Calculated properties

[HSE06 + spin-orbit coupling] calcium magnesium metasilicate diopside, holes: Seebeck coefficient S at T = 600 K and doping concentration 1e+18 cm⁻³ = 787 uV/K, Seebeck coefficient S at T = 600 K and doping concentration 1e+19 cm⁻³ = 589 uV/K, Seebeck coefficient S at T = 600 K and doping concentration 1e+20 cm⁻³ = 391 uV/K, Seebeck coefficient S at T = 600 K and doping concentration 1e+21 cm⁻³ = 198 uV/K
[r²SCAN + spin-orbit coupling] boron carbide in Cm, no. 8, electron carriers: Seebeck coefficient S at T = 600 K and doping concentration 1e+18 cm⁻³ = -696 uV/K, Seebeck coefficient S at T = 600 K and doping concentration 1e+19 cm⁻³ = -498 uV/K, Seebeck coefficient S at T = 600 K and doping concentration 1e+20 cm⁻³ = -303 uV/K, Seebeck coefficient S at T = 600 K and doping concentration 1e+21 cm⁻³ = -132 uV/K
[HSE06 + spin-orbit coupling] strontium tetraphosphate in P-1, no. 2, electron carriers: Seebeck coefficient S at T = 600 K and doping concentration 1e+18 cm⁻³ = -490 uV/K, Seebeck coefficient S at T = 600 K and doping concentration 1e+19 cm⁻³ = -294 uV/K, Seebeck coefficient S at T = 600 K and doping concentration 1e+20 cm⁻³ = -122 uV/K
[r²SCAN + spin-orbit coupling] strontium palladium fluoride (SrPdF4) in I4/mcm, no. 140, holes (remark: The undoped crystal's own electrons and holes change the coefficient by 10 μV/K or more up to 10¹⁸ per cm³ at 900 K, and the second set's often at heavier doping and lower temperature too. Those values hang on the gap, and on giving electrons and holes the same relaxation time. r2SCAN usually makes a gap too narrow. HSE06 gives these bands a gap of 3.58 eV; The holes are so heavy that they may hop rather than move in bands, which the calculation assumes): Seebeck coefficient S at T = 600 K and doping concentration 1e+18 cm⁻³ = 841 uV/K, Seebeck coefficient S at T = 600 K and doping concentration 1e+19 cm⁻³ = 642 uV/K, Seebeck coefficient S at T = 600 K and doping concentration 1e+20 cm⁻³ = 444 uV/K, Seebeck coefficient S at T = 600 K and doping concentration 1e+21 cm⁻³ = 242 uV/K
[HSE06 + spin-orbit coupling] C2H6KN4O4P in Fdd2, no. 43, electron carriers (remark: The electrons are so heavy that they may hop rather than move in bands, which the calculation assumes): Seebeck coefficient S at T = 600 K and doping concentration 1e+18 cm⁻³ = -830 uV/K, Seebeck coefficient S at T = 600 K and doping concentration 1e+19 cm⁻³ = -632 uV/K, Seebeck coefficient S at T = 600 K and doping concentration 1e+20 cm⁻³ = -434 uV/K, Seebeck coefficient S at T = 600 K and doping concentration 1e+21 cm⁻³ = -234 uV/K
[r²SCAN + spin-orbit coupling] LiHSO4 in P21/c, electrons: Seebeck coefficient S at T = 600 K and doping concentration 1e+18 cm⁻³ = -519 uV/K, Seebeck coefficient S at T = 600 K and doping concentration 1e+19 cm⁻³ = -323 uV/K, Seebeck coefficient S at T = 600 K and doping concentration 1e+20 cm⁻³ = -143 uV/K
[r²SCAN + spin-orbit coupling] sodium beryllium oxide (Na6Be8O11) in P-1, no. 2, electron carriers: Seebeck coefficient S at T = 600 K and doping concentration 1e+18 cm⁻³ = -515 uV/K, Seebeck coefficient S at T = 600 K and doping concentration 1e+19 cm⁻³ = -319 uV/K, Seebeck coefficient S at T = 600 K and doping concentration 1e+20 cm⁻³ = -140 uV/K
[r²SCAN + spin-orbit coupling] digallium pentatelluride in Cc, no. 9, electron carriers (remark: The undoped crystal's own electrons and holes change the coefficient by 10 μV/K or more up to 10¹⁹ per cm³ at 900 K, and the second set's often at heavier doping and lower temperature too. Those values hang on the gap, and on giving electrons and holes the same relaxation time. r2SCAN usually makes a gap too narrow. HSE06 gives these bands a gap of 1.11 eV): Seebeck coefficient S at T = 600 K and doping concentration 1e+18 cm⁻³ = -615 uV/K, Seebeck coefficient S at T = 600 K and doping concentration 1e+19 cm⁻³ = -418 uV/K, Seebeck coefficient S at T = 600 K and doping concentration 1e+20 cm⁻³ = -222 uV/K, Seebeck coefficient S at T = 600 K and doping concentration 1e+21 cm⁻³ = -43 uV/K